{"formula": "delafossite cuprous ferrite", "xc": "G₀W₀@r2SCAN", "splitting of the conduction edge between the spins by G0W0 from r2SCAN [eV]": 0.00, "splitting of the valence edge between the spins by G0W0 from r2SCAN [eV]": 0.00}
{"formula": "HfTi2Si", "sg": "#63", "xc": "r2SCAN", "interband ε2 (3 eV)": 14, "interband ε2 (5 eV)": 7.6}
{"formula": "BaAg2Al", "sg": "#166", "xc": "r2SCAN", "formation energy [eV/atom]": -0.26}
{"formula": "RuRhP", "sg": "#216", "xc": "r2SCAN", "electrons per atom (filled shells, Ru 4d)": 7.3, "band centre from the Fermi level (filled shells, Ru 4d) [eV]": -2.45, "electrons per atom (filled shells, Rh 4d)": 8.2, "band centre from the Fermi level (filled shells, Rh 4d) [eV]": -2.85, "electrons per atom (filled shells, P 3p)": 3.3, "band centre from the Fermi level (filled shells, P 3p) [eV]": -5.57}
{"formula": "YPt2Ge", "sg": "#62", "xc": "MS-PBEl", "density of states within about 0.4 eV of the Fermi level [states/eV per atom]": 0.358}
{"formula": "Ag5Si2S7", "sg": "Cc", "xc": "r2SCAN", "shear modulus [GPa]": 10.1, "Young's modulus [GPa]": 28.6, "Poisson ratio": 0.41, "density [g/cm³]": 4.54, "hydrostatic bulk modulus [GPa]": 50.1, "universal anisotropy index": 0.96}
{"formula": "RuCo2NiAl2", "sg": "#156", "case": "at 2.5 GPa", "xc": "PBEsol+DMFT", "largest lasting moment of a d shell in the paramagnet [μB]": 0.347, "largest instantaneous moment of a d shell [μB]": 1.437, "mass enhancement of the quasiparticles": 1.617}
{"formula": "zinc-blende aluminum antimonide", "xc": "r2SCAN with independent particles and HSE06's gap, at 589 nm", "birefringence at 589 nm, if that lies below the direct gap": 0.000, "refractive index at 589 nm, if that lies below the direct gap": 3.71}